* Nd₃NS₃ (space group #62): r²SCAN+rVV10 density 5.64 g/cm³, energy above the lowest-energy combination of other phases -12 meV/atom
* Zr2VSi2 (space group P4/mbm), (100) surface, 9.9 Å film: r2SCAN average nearest-neighbour interatomic distance 2.574 Å, slab thickness between the outermost nuclei 8.794 Å, shortest interatomic distance 2.403 Å
* IrO₂(110)/1L-WSSe (Se side down): r²SCAN+rVV10 unrelaxed work of adhesion 0.627 J m⁻², equilibrium interlayer distance deq 2.17 Å, WF of the contact 6.06 eV, VL shift on addition of the two-dimensional layer -0.191 eV
* glassy germanium-arsenic-antimony-tellurium (30 at.% Ge, 12 at.% As, 13 at.% Sb and 45 at.% Te): r²SCAN+rVV10 (remark: a learned potential made the glass; this method failed its lab check; its conductivities tend to be low) Allen–Feldman thermal conductivity κAF at T = 600 K 0.154 W/mK
* RuO₂(110) [P4₂/mnm]/SiO₂(001) [P4₁2₁2] interface: r²SCAN+rVV10 shortest distance across the interface 1.64 Å
* TiLaN₂ (space group #129), double counting: following, kelvin: 600: PBEsol+DMFT at 600 K percentage of magnetic-ion-derived states at the poorer edge of the DMFT gap Eg, reported as 0 if Eg is zero or set by a wide band 0.00 %
* Ga₂In₆Sr (space group #123): r2SCAN unscreened intraband plasma energy 5.94 eV, smallest principal value of unscreened ħω_p 5.21 eV, energy of the lowest plasmon mode 11.47 eV, plasmonic quality factor −ε1/ε2 at 633 nm 1.1, absorptance averaged over the solar spectrum in the opaque limit 21 %, visible light transmission (VLT) through a 10 nm film 14 %
* Bi₃Te₂S (space group #164): r²SCAN+rVV10 K/μ 1.76, vl 2.71 km/s, transverse elastic wave velocity vt 1.54 km/s, Debye sound velocity vD 1.71 km/s, ΘD 160 K, κL,min 0.32 W/mK